Computed values

r2SCAN+rVV10 with HSE06 band edges gives a Cl vacancy in PrErH₂Cl₄ (P6̄m2) (Wyckoff position 2h (1/3, 2/3, 0.37)) (remark: further charges may be stable) a zero-phonon line (ZPL) for hole capture at q = 0 of 3.32 eV, a mean phonon energy ħω for hole capture at q = 0 of 70 meV and a PL peak position for radiative hole capture by the 0 charge state of 2.64 eV.

r2SCAN with HSE06 band edges gives an In atom occupying a Cd lattice site in Cu₂CdSiTe₂S₂ (Fmm2) a zero-phonon line (ZPL) for hole capture at q = 0 of 0.75 eV, a relaxation energy E_rel (hole capture, initial charge 0) of 0.38 eV, a mean phonon energy ħω for hole capture at q = 0 of 22 meV, a Huang–Rhys factor (lower bound) for hole capture in the 0 charge state of 17.5, a classical barrier ΔE_b for non-radiative hole capture in the 0 charge state of 0.09 eV and a PL peak position for radiative hole capture by the 0 charge state of 0.37 eV.

r2SCAN with HSE06 band edges predicts that As vacancy in BeSiAsP (Cc) has a ZPL (e⁻ capture at q = +1) of 0.89 eV, a lattice reorganization energy λ (e⁻ capture, initial q = +1) of 0.24 eV, a ⟨ħω⟩ (e⁻ capture, initial q = +1) of 35 meV, a lower limit of the Huang-Rhys parameter for electron capture at q = +1 of 6.8, a classical CC-diagram barrier to nonradiative electron trapping by a defect of charge +1 of 0.44 eV and an E_em (radiative e⁻ capture, initial charge +1) of 0.65 eV.

r2SCAN with HSE06 band edges gives a N atom occupying a S lattice site in CuMg₂InS₄ (I4̄2m) (remark: further charges may be stable) a ZPL (e⁻ capture at q = 0) of 1.39 eV, a lattice reorganization energy λ (e⁻ capture, initial q = 0) of 0.28 eV, a ⟨ħω⟩ (e⁻ capture, initial q = 0) of 45 meV, a lower limit of the Huang-Rhys parameter for electron capture at q = 0 of 6.3, a classical CC-diagram barrier to nonradiative electron trapping by a defect of charge 0 of 1.11 eV and an E_em (radiative e⁻ capture, initial charge 0) of 1.11 eV.

r2SCAN with HSE06 band edges gives a C atom occupying an O lattice site in B-niobium pentoxide (C2/c) (8f site at (0.11, 0.45, 0.97)) a zero-phonon line (ZPL) for hole capture at q = -2 of 2.85 eV, a relaxation energy E_rel (hole capture, initial charge -2) of 0.92 eV, a mean phonon energy ħω for hole capture at q = -2 of 62 meV, a classical barrier ΔE_b for non-radiative hole capture in the -2 charge state of 1.01 eV, a PL peak position for radiative hole capture by the -2 charge state of 1.93 eV and a FWHM at 300 K of the luminescence from hole capture by a centre of charge -2 of 0.62 eV.

r2SCAN with HSE06 band edges gives a La atom occupying a Sr lattice site in Sr₄RhTaO₈ (Cmmm) (4i site at (0, 0.35, 0)) a zero-phonon line (ZPL) for hole capture at q = 0 of 2.97 eV, a relaxation energy E_rel (hole capture, initial charge 0) of 1.24 eV, a mean phonon energy ħω for hole capture at q = 0 of 56 meV, a Huang–Rhys factor (lower bound) for hole capture in the 0 charge state of 22.4, a classical barrier ΔE_b for non-radiative hole capture in the 0 charge state of 0.60 eV and a PL peak position for radiative hole capture by the 0 charge state of 1.72 eV.

DD-RSH-CAM gives a native Cd interstitial in CdTe (cadmium telluride) (remark: further charges may be stable) a zero-phonon line (ZPL) for hole capture at q = +1 of 1.61 eV, a relaxation energy E_rel (hole capture, initial charge +1) of 0.62 eV, a PL peak position for radiative hole capture by the +1 charge state of 0.99 eV and a FWHM at 300 K of the luminescence from hole capture by a centre of charge +1 of 0.43 eV.

r2SCAN with HSE06 band edges predicts that a native N interstitial in Ca₄(CN₂)N₂ (Pnma) has a zero-phonon line (ZPL) for hole capture at q = -1 of 1.77 eV, a relaxation energy E_rel (hole capture, initial charge -1) of 0.85 eV, a mean phonon energy ħω for hole capture at q = -1 of 70 meV, a Huang–Rhys factor (lower bound) for hole capture in the -1 charge state of 12.2, a classical barrier ΔE_b for non-radiative hole capture in the -1 charge state of 0.25 eV and a PL peak position for radiative hole capture by the -1 charge state of 0.92 eV.

r2SCAN+rVV10 with HSE06 band edges predicts that Ga on the Te site in chalcopyrite silver gallium telluride (remark: further charges may be stable) has a ZPL (e⁻ capture at q = 0) of 0.75 eV and a ⟨ħω⟩ (e⁻ capture, initial q = 0) of 15 meV.

r2SCAN+rVV10 with HSE06 band edges gives a native Se interstitial in BaB₂Se₄ (Cc) a ZPL (e⁻ capture at q = +2) of 2.21 eV, a lattice reorganization energy λ (e⁻ capture, initial q = +2) of 0.86 eV, a ⟨ħω⟩ (e⁻ capture, initial q = +2) of 27 meV, a lower limit of the Huang-Rhys parameter for electron capture at q = +2 of 31.5, a classical CC-diagram barrier to nonradiative electron trapping by a defect of charge +2 of 0.53 eV and an E_em (radiative e⁻ capture, initial charge +2) of 1.35 eV.

DFT-HSE06 gives a F atom occupying an O lattice site in YVO₄ (yttrium orthovanadate) (I4₁/amd) (remark: further charges may be stable) a zero-phonon line (ZPL) for hole capture at q = 0 of 3.09 eV, a relaxation energy E_rel (hole capture, initial charge 0) of 1.25 eV, a mean phonon energy ħω for hole capture at q = 0 of 83 meV, a Huang–Rhys factor (lower bound) for hole capture in the 0 charge state of 15.1 and a PL peak position for radiative hole capture by the 0 charge state of 1.83 eV.

r2SCAN+rVV10 with HSE06 band edges predicts that Se on the Mo site in W₂MoSe₆ (P6̄m2) has a ZPL (e⁻ capture at q = 0) of 0.83 eV, a lattice reorganization energy λ (e⁻ capture, initial q = 0) of 0.03 eV, an E_em (radiative e⁻ capture, initial charge 0) of 0.80 eV and a photoluminescence linewidth at 300 K for recombination of a conduction-band electron with the defect in charge state 0 of 0.10 eV.